Simulation summary

With r2SCAN, we obtain for Al5 Co1 Ir1 Ta1 in Pmm2 a conventional cell volume of 114.0 Å³ and a number of atoms in the cell of 8.

Calculations on molybdenum diphosphide (MoP2) in Cmc2_1 with MACE-MPA-0 (machine-learned potential) yield a volume of the unit cell of 172.2 Å³, a number of atoms in the cell of 12 and a volume per atom of 14.35 Å³.

Calculations on cubic perovskite SrNbO3 with revPBE yield a volume of the conventional unit cell (Z = 1) of 68.41 Å³.

Calculations on Cu3 S3 Te1 V1 in R3m with r2SCAN yield a cell volume V (hexagonal axes) of 500.2 Å³ and a number of atoms in the cell of 24.

With r2SCAN+rVV10, we obtain for beta-SnSe in Cmcm a cell volume of 211.5 Å³ and a number of formula units Z of 4.

With r2SCAN+rVV10, we obtain for As2 Ge1 Te4 in P4_2/m a unit cell volume (14 atoms) of 483.0 Å³ and a volume per atom of 34.50 Å³.

Calculations on Zr5CSb3 in P63/mcm with PBEsol yield a conventional cell volume of 348.3 Å³ and a number of formula units Z of 2.

Calculations on B1 In4 P5 in Cm with PBE yield a volume of the conventional unit cell (Z = 2) of 457.5 Å³.

Calculations on Cu2 In1 Pd2 Sn1 in I4mm with r2SCAN yield a volume of the unit cell of 199.9 Å³, a number of formula units Z of 2 and a volume per atom of 16.66 Å³.

With r2SCAN, we obtain for Sn2Te5 in C2/m a unit cell volume of 515.7 Å³ and a number of atoms in the cell of 14.

With r2SCAN, we obtain for Ac1 Ir2 P2 in P4/nmm a volume of the conventional unit cell (10 atoms) of 178.4 Å³.

Calculations on CdZn2S2Se in R3m with PET-OMAD-S (machine-learned potential) yield a unit cell volume (hexagonal axes) of 395.1 Å³, a number of formula units Z of 3 and a volume per atom of 21.95 Å³.

Calculations on Ca9 O11 Sr2 in C2/m with r2SCAN yield a cell volume of 633.6 Å³, a number of formula units Z of 2 and a volume per atom of 14.40 Å³.

Calculations on CdS in R3m with r2SCAN+rVV10 yield a cell volume (hexagonal axes, 30 atoms) of 751.2 Å³.

With MACE-MPA-0 (machine-learned potential), we obtain for Ni9 Pd2 Pt1 in P4/mmm a volume of the unit cell of 145.9 Å³ and a number of formula units Z of 1.

Calculations on NbW4Mo5 in P4/mmm with BLYP yield a unit cell volume of 167.5 Å³ and a number of atoms in the cell of 10.

Calculations on Pb2SnSe2Te in I4/mmm with r2SCAN yield a cell volume V of 365.1 Å³, a number of atoms in the cell of 12 and a volume per atom of 30.43 Å³.

Calculations on Mn1 Ti2 V3 in R-3m with HISS yield a volume of the conventional unit cell (hexagonal axes, Z = 3) of 248.6 Å³.

Calculations on La2 S2 Se1 in R-3m with optB88-vdW yield a conventional cell volume (hexagonal axes) of 462.9 Å³ and a number of formula units Z of 3.

Calculations on Hf1 P2 S6 in Fdd2 with PBEsol yield a volume of the unit cell of 1957 Å³ and a number of atoms in the cell of 72.

With r2SCAN, we obtain for Ge1 O7 Y3 in C222_1 a unit cell volume of 554.4 Å³, a number of formula units Z of 4 and a volume per atom of 12.60 Å³.

With r2SCAN, we obtain for K2 Nb1 O15 Si6 in P-1 a cell volume V (Z = 1) of 329.3 Å³ and a volume per atom of 13.72 Å³.

With r2SCAN, we obtain for LuNiSi3 in Cmmm a cell volume of 312.4 Å³ and a number of formula units Z of 4.

With r2SCAN+rVV10, we obtain for Hf1 O4 Sn1 in Pmn2_1 a unit cell volume (12 atoms) of 146.5 Å³.

Calculations on NaCu4F8 in C2/m with r2SCAN+U yield a volume of the unit cell (Z = 2) of 364.0 Å³ and a volume per atom of 14.00 Å³.

With r2SCAN, we obtain for sodium wolframate (Na2WO4) in Fddd a unit cell volume (Z = 8) of 845.6 Å³ and a volume per atom of 15.10 Å³.

With SOGGA, we obtain for LaTi2Ge4 in I4/mmm a volume of the conventional unit cell (14 atoms) of 250.5 Å³ and a volume per atom of 17.90 Å³.

Calculations on N6 Ta1 Ti2 V1 in P-4m2 with r2SCAN yield a cell volume V (80 atoms) of 855.2 Å³.

With rev-vdW-DF2, we obtain for Al1 Ge1 H1 Sr1 in P3m1 a cell volume (4 atoms) of 78.90 Å³.

With r2SCAN, we obtain for half-Heusler TiNiPb in F-43m a volume of the unit cell of 216.5 Å³ and a number of formula units Z of 4.

With PBEsol, we obtain for Al1 Mg1 Ni2 in Fm-3m a unit cell volume of 200.2 Å³, a number of atoms in the cell of 16 and a volume per atom of 12.51 Å³.

Calculations on wurtzite beryllium monoxide in P6_3mc with WC yield a cell volume V of 27.73 Å³ and a number of formula units Z of 2.